Q: What does r2SCAN give for Ba2InReO6 (space group Fm-3m, cubic)?
A: The net magnetic moment is 2.0 μB per formula unit.

Q: What does HSE06 give for TiSi2O6 (space group Ibam)?
A: The net magnetic moment is 0.00 μB per formula unit.

Q: What does HSE06 give for Ba2MnB2O6 (space group C2/m, monoclinic) (remark: not the ground state)?
A: The net magnetic moment is 5.00 μB per formula unit.

Task: estimate the r2SCAN result for TaNi3 (space group Pmmn).
Answer: net magnetic moment 0.00 μB per formula unit

Task: estimate the r2SCAN result for CaNb2CN2 (space group P63/mmc).
Answer: net magnetic moment 0.00 μB per formula unit

Task: estimate the r2SCAN result for WON (space group P21/c).
Answer: net magnetic moment 0.00 μB per formula unit

Q: What does r²SCAN+rVV10 give for Ag3AsI6 (space group P-3, trigonal)?
A: The net magnetic moment is 0.00 μB per formula unit.

Task: estimate the r²SCAN+rVV10 result for BiTiO3Br (space group C2/m).
Answer: net magnetic moment 0.00 μB per formula unit